A (001) slab of ZrIr2 (I4_1/amd) (slab thickness = 12.3 Å) was studied in r2SCAN+SOC, where its work function equals 4.64 eV.

Within DFT-r2SCAN, the (100) surface of La5Si4 (P41212) (ending in Si over LaSi) is found to have a work function of 3.15 eV.

A (110) slab of TiMnFePt (F-43m) (slab thickness = 4.2 Å) was studied in PBEsol+SOC (remark: doubtful), where its work function equals 4.41 eV.

Within vdW-DF-cx, a (010) slab of TaTe5 (Cmcm) is found to have a work function of 4.31 eV.

A (001) slab of La8Al2Ge (C2/m) (slab thickness = 13.4 Å) was studied in DFT (LDA), where its work function equals 2.96 eV.

Within DFT-r2SCAN, a (001) slab of Y2FeGaC (P4/mmm) (half a layer of FeGa termination above Y2C) is found to have a work function of 3.89 eV.

A (110) slab of SnAu (Pm-3m) (slab thickness = 14.8 Å) was studied in DFT (LDA), where its work function equals 4.61 eV.

Within DFT-r2SCAN, a (111) slab of GdV2Al20 (Fd-3m) (Gd termination above 3 Al) is found to have a work function of 3.94 eV.

A (010) slab of YScFe2CGe2 (Cm) (slab thickness = 5.8 Å) was studied in DFT-HSE06 (remark: doubtful), where its work function equals 4.07 eV.

Within DFT-HSE06, a (001) slab of Ti6AuGa5 (Immm) (slab thickness = 11.8 Å) is found to have a work function of 4.21 eV.

Within DFT-r2SCAN, a (100) slab of L10 NiPt (Pt termination above Ni) is found to have a work function of 4.87 eV.

Within DFT-r2SCAN, a (101) slab of YPt3B (P4mm) (YPt termination above B) is found to have a work function of 3.24 eV.

The (001) surface of HfNi (Pnma) (no spin) was studied in DFT-r2SCAN, where its work function equals 3.84 eV.

The (111) surface of Zr3In (Pm-3m) (ending in Zr3In over Zr3In) was studied in DFT-r2SCAN, where its work function equals 4.11 eV.

The (001) surface of LaAuAl3 (I4mm) (ending in La over Al) was studied in DFT-r2SCAN, where its work function equals 2.76 eV.

A (100) slab of SmPt2Ge2 (P4/nmm) was studied in DFT-r2SCAN, where its work function equals 4.28 eV.

Within DFT-r2SCAN, the (10-18) surface of Rh5B4 (P63/mmc) is found to have a work function of 4.85 eV.

Within DFT-r2SCAN, a (11-1) slab of TiGeSi (C2/c) (Ge termination above Si) is found to have a work function of 4.43 eV.

Within DFT-r2SCAN, a (10-10) slab of Ta4Zn3 (P6/mmm) (half a layer of Ta termination above Ta2Zn) is found to have a work function of 4.02 eV.

A (411) slab of NbRh4Pt4 (I4/mmm) was studied in DFT-r2SCAN, where its work function equals 4.97 eV.

Within WC, a (100) slab of CaPd4Bi2 (P4_2/mnm) (slab thickness = 8.0 Å) is found to have a work function of 3.39 eV.

Within DFT-r2SCAN, a (100) slab of Y2Ni2Cu3 (C2/m) (slab thickness = 13.2 Å) is found to have a work function of 3.11 eV.

Within DFT-r2SCAN, a (010) slab of Mo2Cr3C2 (C2/m) (Mo2Cr3C2 termination above Mo2Cr3C2) is found to have a work function of 4.05 eV.

A (131) slab of Ta5B6 (Cmmm) was studied in DFT-r2SCAN, where its work function equals 4.37 eV.

The (101) surface of V7Ge (I4/mmm) (ending in V over V, V, V, V, V and V) was studied in DFT-r2SCAN, where its work function equals 3.83 eV.

Within r2SCAN+D4, a (0001) slab of Y2SeCl2 (R-3m) is found to have a work function of 3.54 eV.

Within DFT-r2SCAN, a (110) slab of Sr3Ta4O12 (Im-3) (half a layer of O termination above Sr2Ta2O2, 4 O and SrTa2O2) is found to have a work function of 3.01 eV.

A (110) slab of MnFe6CoRhPt (P4mm) was studied in DFT-r2SCAN, where its work function equals 4.73 eV.

The (10-10) surface of ScAuSi (P-6m2) (ending in Au over Sc) was studied in DFT-r2SCAN, where its work function equals 5.01 eV.

Within DFT-r2SCAN, a (11-20) slab of CrTiSiN (R3m) (slab thickness = 7.2 Å) is found to have a work function of 3.63 eV.

The (001) surface of NdRhSi3 (I4mm) (ending in Rh over 2 Si) was studied in DFT-r2SCAN, where its work function equals 4.50 eV.

Within DFT-r2SCAN, the (013) surface of BaSr2Ga4 (Immm) (ending in half a plane of Ba over Ga) is found to have a work function of 2.97 eV.